Ga40O60 glass, S(O), averaged over sites, EF = E_VBM, chemical potentials from orthorhombic S8 and molecular O2
functional: r2SCAN
remark: the same calculation in HSE06 failed its lab check; a learned potential made the glass; only 1 of 6 sites gave a value
formation energy for q = -1: 6.67 eV